Hg3(AsO4)I (R3)
functional: an optimally tuned hybrid (PBE-based, with a spin-orbit correction)
calculated energy difference ΔE_g between the smallest direct and fundamental band gaps using the optimally tuned (OT) hybrid: 0.34 eV

defect chalcopyrite ZnGa2Se4 (I-4)
functional: an optimally tuned hybrid (PBE-based, with a spin-orbit correction)
calculated energy difference ΔE_g between the smallest direct and fundamental band gaps using the optimally tuned (OT) hybrid: 0.00 eV